Simulation summary

[DFT-r2SCAN] ScCsSe2O8 (P-3m1, #164): cell volume (Z = 1) = 226.2 Å³
[r2SCAN+rVV10] TiMo2Al (F-43m): cell volume = 246.5 Å³, number of atoms in the cell = 16
[DFT-r2SCAN] Cs3Pd6Se8 (Amm2, #38): cell volume = 1052 Å³, number of atoms in the cell = 34
[DFT-r2SCAN] AuCO3 (Cmcm, #63): cell volume (Z = 4) = 268.2 Å³
[DFT-r2SCAN] Cr3Si-type Mo3Sn: cell volume (Z = 2) = 132.7 Å³
[DFT-r2SCAN] Rh5PdGa4 (P4/mmm, #123): cell volume = 137.7 Å³, number of atoms in the cell = 10
[GFN1-xTB (tight binding)] Ga4Al3As6P (I-4m2): cell volume (Z = 2) = 640.4 Å³
[MACE-MPA-0 (machine-learned potential)] TlSbSn2O6 (Amm2, #38): cell volume = 289.2 Å³, number of atoms in the cell = 20
[DFT-r2SCAN] Fe2Co5Ni5 (C2/m, #12): cell volume (Z = 2) = 260.4 Å³, volume per atom = 10.85 Å³
[revPBE] Li2NbBiO6 (R-3, #148): cell volume (hexagonal axes, 30 atoms) = 360.6 Å³
[DFT-PBEsol] Mg2NiSe4 (Imma) (remark: doubtful: it relaxed to a cell whose proportions differ from the given one's by over 8%): cell volume (Z = 4) = 603.7 Å³, volume per atom = 21.56 Å³
[DFT-r2SCAN] Hf3Pd2CuZn3 (P-62m, #189): cell volume = 148.4 Å³, number of atoms in the cell = 9
[DFT-PBE] PuRuB2 (Pnma, #62): cell volume = 198.2 Å³, number of atoms in the cell = 16, volume per atom = 12.39 Å³
[DFT-HSE06] YPb2 (I41/amd): cell volume = 373.9 Å³, number of atoms in the cell = 12
[DFT-r2SCAN] Nb2Rh6B (P4/mmm, #123): cell volume (Z = 1) = 124.3 Å³
[SevenNet-l3i5 (machine-learned potential)] AuPAs (P3m1): cell volume = 56.51 Å³, number of formula units Z = 1